Calculated properties

Fe3NiAl4 (No. 123) by DFT (r2SCAN) → magnetic moment per formula unit 0.00 μB
Zr4Ti3Cu6 (No. 166) by DFT (r2SCAN) → total spin moment per formula unit 0.00 μB
AgGe2Te3 (No. 2) by r2SCAN+rVV10 → net magnetic moment 0.00 μB/formula unit
LiVMoO6 (No. 12) by r2SCAN+rVV10 → magnetic moment per formula unit 0.00 μB
CaTi2O4-type MgCr2O4 by RPBE (remark: in its own antiferromagnetic order) → net magnetic moment 0.00 μB/formula unit
Al3AsP2 (No. 36) by DFT (r2SCAN) → total spin moment 0.00 μB/formula unit
Ca2RuO4 (Pbca) by DFT (r2SCAN) → net moment per formula unit 0.00 μB
TlSn2VCl8 (No. 2) by r2SCAN+U+rVV10 → total moment μ_tot 2.00 μB per formula unit
NbRuS4 (R-3m) by r2SCAN+rVV10 (remark: the magnetic order is undecided) → total magnetic moment 0.00 μB per formula unit
ScVO4 (No. 181) by DFT-PBE → total spin moment 0.00 μB per formula unit
Cs3W5S10F3 (P-1) by r2SCAN+rVV10 → net moment 0.00 μB/formula unit
PbSbO2I (No. 63) by vdW-DF-cx → total spin moment 0.00 μB per formula unit
V10Fe2CdSn3 (No. 47) by DFT-PBE (remark: another spin order may be lower) → total magnetic moment 1.42 μB per formula unit
K9Rh2O9 (No. 1) by DFT (r2SCAN) (remark: the magnetic order is undecided) → net moment 0.00 μB/formula unit
tetragonal Cd3P2 by DFT (r2SCAN) → magnetic moment per formula unit 0.00 μB
Tl3OsF8 (No. 186) by DFT (r2SCAN) → magnetic moment 0.00 μB per formula unit